First-principles data

Compound & Space group & System & Functional & Remark & Result \\
\hline
diamond-cubic carbon & - & arsenic–vacancy pair moving on the carbon sublattice, 1- charge state & DFT-r2SCAN & r2SCAN's barrier changed by -0.77 eV from the smaller supercell to the larger, so it may not be converged in the cell's size & E$_{m}$ (3D) 8.46 eV; energy of the highest saddle point for an impurity jump 8.46 eV \\
N2 Ni1 S2 & C2/m & - & r²SCAN+rVV10 & - & electric field gradient V$_{zz}$ at Ni 1.00 ×10²¹ V/m²; Ni quadrupolar asymmetry parameter η$_{Q}$ 0.08; Ni quadrupolar coupling constant C$_{Q}$ (absolute value) 3.93 MHz; highest pure quadrupole resonance frequency of nickel 1.97 MHz; electric field gradient V$_{zz}$ at N -11.5 ×10²¹ V/m²; N quadrupolar asymmetry parameter η$_{Q}$ 0.01 \\
F4 Fr1 K3 & Cmmm & - & HISS+SOC & - & theoretical bandgap energy 7.61 eV \\
Cd2 F9 H6 N3 Zn4(110) surface & Cmc2$_{1}$ & - & DFT-r2SCAN & - & surface ionization potential (IP) 6.53 eV \\
Cu1 Ir2 Ta1 & Fm$\bar{3}$m & - & DFT-HSE06 & - & E$_{form}$ -0.55 eV/atom \\
Na3AlS3 & P21/c & (10-2) surface, ending in Na over Na & DFT-r2SCAN & - & surface formation energy 0.34 J/m2 \\
Mg$_{2}$SiO$_{4}$(101) [Pnma]/PtS$_{2}$(0001) [P$\bar{3}$m1] stack & - & - & r²SCAN+rVV10 with HSE06 band edges & - & valence band offset ΔE$_{v}$ (positive if lower in PtS$_{2}$) -0.73 eV; conduction band offset ΔE$_{c}$ (positive if lower in PtS$_{2}$) 4.85 eV \\
Ag1 F1 O2 Ti1(100) surface & Ima2 & - & DFT-r2SCAN & - & surface formation energy 0.82 J/m2 \\
melt-quenched amorphous Hf$_{0.58}$Si$_{0.42}$O$_{x}$ & - & - & r²SCAN+rVV10 & a learned potential made the glass & average Z*(Hf) 4.73 e; average Z*(O) -2.11 e; average Z*(Si) 3.53 e \\
As3 Ca2 Hf1 Pt7 & I$\bar{4}$m2 & - & DFT-r2SCAN & - & cell volume per atom 18.4 Å3/atom \\
MnCuSb2 & P-3m1 & - & DFT-r2SCAN & - & Mn 3d partial density of states at the Fermi level per eV per Mn atom 0.34; Cu 3d partial density of states at the Fermi level per eV per Cu atom 0.15; Sb 5s partial density of states at the Fermi level per eV per Sb atom 0.045; Sb 5p partial density of states at the Fermi level per eV per Sb atom 0.43 \\
Au5 Cu6 Ge1 & Immm & - & DFT-r2SCAN & - & DOS at E$_{F}$ 0.27 per eV per atom \\
La1 O3 Pd1 & R$\bar{3}$c & - & DFT-r2SCAN & - & imaginary part of the dielectric constant due to interband transitions at 0.5 eV 7.4; imaginary part of the dielectric constant due to interband transitions at 0.75 eV 5.6; imaginary part of the dielectric constant due to interband transitions at 1 eV 4.2; imaginary part of the dielectric constant due to interband transitions at 1.25 eV 4.5; imaginary part of the dielectric constant due to interband transitions at 1.5 eV 7.7; imaginary part of the dielectric constant due to interband transitions at 2 eV 7.6 \\
As1 Be1 P1 Si1 & I2$_{1}$2$_{1}$2$_{1}$ & - & DFT-r2SCAN & - & electron polaron coupling constant α 0.107; electron polaron binding energy 6.4 meV; polaron mass for electrons 0.36 m0; hole Fröhlich parameter α$_{h}$ 0.126; polaron binding energy for holes 7.6 meV; hole polaron effective mass 0.50 m0 \\
C$_{4}$H$_{2}$O$_{4}$N$_{2}$ & P2$_{1}$/c & - & r²SCAN+rVV10 & - & electric field gradient V$_{zz}$ at H 2.85 ×10²¹ V/m²; H quadrupolar asymmetry parameter η$_{Q}$ 0.16; H quadrupolar coupling constant C$_{Q}$ (absolute value) 0.197 MHz; highest pure quadrupole resonance frequency of hydrogen 0.155 MHz; electric field gradient V$_{zz}$ at N -5.17 ×10²¹ V/m²; N quadrupolar asymmetry parameter η$_{Q}$ 0.46 \\
Ga1 Hf2 Ni4 Zn1 & P$\bar{3}$m1 & - & DFT-r2SCAN & - & incompressibility 170 GPa \\
Sr5Sb3F & I4/mcm & - & r²SCAN+rVV10 & - & m$_{h}$* (ab plane) 0.33 m0; c-axis hole effective mass 1.8 m0 \\
Hf3Pt2Si3 & Cmcm & - & DFT-HSE06 & - & theoretical bandgap energy 0.00 eV \\
Cu1 F6 Sc1 & R$\bar{3}$m & - & DFT-HSE06 & - & theoretical bandgap energy 2.78 eV \\
Tl2MnSb2Se6 & C2/m & - & r²SCAN+rVV10 & - & E$_{form}$ -0.42 eV/atom \\
Ca1 H6 Ir1 K1 & F$\bar{4}$3m & - & DFT-r2SCAN & - & electric field gradient V$_{zz}$ at K 0.00 ×10²¹ V/m²; electric field gradient V$_{zz}$ at Ca 0.00 ×10²¹ V/m²; electric field gradient V$_{zz}$ at Ir 0.00 ×10²¹ V/m²; electric field gradient V$_{zz}$ at H 1.16 ×10²¹ V/m²; H quadrupolar asymmetry parameter η$_{Q}$ 0.02; H quadrupolar coupling constant C$_{Q}$ (absolute value) 0.080 MHz \\
Ag1 Cu2 P1 S4 & Pmn2$_{1}$ & (001) in-plane biaxial strain of +1.6% & DFT-PBEsol & - & theoretical minimum direct energy gap 1.137 eV \\
Ba12 O2 Pd5 & C2/m & - & DFT-r2SCAN & - & Drude plasma energy ħΩ_p 1.51 eV; √⟨v_F²⟩ 2.98 ×10⁵ m/s; ρ$_{0}$ × λ 68.5 ×10⁻¹⁶ Ω m²; plasma frequency along the direction where it is lowest 1.02 eV; max. plasma freq. 1.82 eV; ρλ along the most favorable axis 48.7 ×10⁻¹⁶ Ω m² \\
Na3PO4·3H2O & R3 & - & DFT-r2SCAN & - & energy above hull (E$_{hull}$) 0.0 meV per atom; E$_{coh}$ 4.06 eV/atom; ρ 2.40 g/cm^3 \\